MoN4Zr3 (space group Pmm2)
functional: PET-OMat-S (machine-learned potential)
unit cell volume: 92.11 Å³
number of atoms in the cell: 8

Ba3Sr3SnPb2Ge3 (space group C2)
functional: PET-OMAD-S (machine-learned potential)
unit cell volume: 810.1 Å³
number of formula units Z: 2

As3Ga2In4P3 (space group Cm)
functional: r2SCAN
unit cell volume (24 atoms): 604.0 Å³

CsCu4Se3 (space group P4/mmm)
functional: PBE
unit cell volume: 173.8 Å³
number of atoms in the cell: 8
volume per atom: 21.73 Å³

Al2GeSiY2 (space group Amm2)
functional: PBEsol
unit cell volume (12 atoms): 234.0 Å³

BaNiGe (space group Pnma)
functional: r2SCAN
unit cell volume: 302.5 Å³
number of formula units Z: 4
volume per atom: 25.21 Å³

AsOScZn (space group R-3m)
functional: HSE06+D3
unit cell volume (hexagonal axes, Z = 6): 360.7 Å³
volume per atom: 15.03 Å³

Al7Ga8Mg7MnO32Sc (space group P1)
functional: r2SCAN
unit cell volume (Z = 1): 552.2 Å³

Al5NiPdSr (space group Imm2)
functional: r²SCAN+rVV10
unit cell volume (16 atoms): 288.0 Å³
volume per atom: 18.00 Å³

ClHKNa (space group I-4m2)
functional: PBE
unit cell volume: 394.5 Å³
number of atoms in the cell: 16

MgO2Zn (space group Ima2)
functional: MACE-MPA-0 (machine-learned potential)
unit cell volume: 393.0 Å³
number of formula units Z: 8

CdF4Ni (space group I4/mcm)
functional: PBE+U
unit cell volume: 304.6 Å³
number of formula units Z: 4

NbFeSb (space group F-43m)
functional: PBE
unit cell volume: 211.5 Å³
number of atoms in the cell: 12
volume per atom: 17.63 Å³

C18H4F4N4Se4 (space group P-1)
functional: rVV10
unit cell volume: 429.4 Å³
number of atoms in the cell: 34

La5O12Pd2 (space group C2/m)
functional: r2SCAN
unit cell volume: 582.2 Å³
number of formula units Z: 2

CoO6SbSr2 (space group Cmc2_1)
functional: r2SCAN
unit cell volume (40 atoms): 509.2 Å³
volume per atom: 12.73 Å³

zinc-blende BP
functional: PBEsol
unit cell volume (8 atoms): 92.41 Å³
volume per atom: 11.55 Å³

C5Hf2ScTaZr (space group R3m)
functional: r2SCAN
unit cell volume (hexagonal axes): 369.6 Å³
number of formula units Z: 3
volume per atom: 12.32 Å³

C2SiZr (space group P3m1)
functional: PBEsol
unit cell volume: 263.2 Å³
number of atoms in the cell: 20

NaSe2Tl (space group I-42d)
functional: HSEsol
unit cell volume: 496.6 Å³
number of atoms in the cell: 16

CoNi2Sn (space group F-43m)
functional: PET-OMat-S (machine-learned potential)
unit cell volume: 208.1 Å³
number of atoms in the cell: 16

InMgRhTi (space group F-43m)
functional: LDA
unit cell volume (Z = 4): 252.7 Å³

AgH3Rb2 (space group Fmmm)
functional: r²SCAN+rVV10
unit cell volume (48 atoms): 1237 Å³

F2K3O24S3Sr7V3 (space group P3)
functional: HSE06
unit cell volume (42 atoms): 651.8 Å³